First-principles data

At the r2SCAN meta-GGA level, Rb2TiF6 (P6_3mc) shows a unit-cell volume of 299.9 Å³ and a number of formula units Z of 2.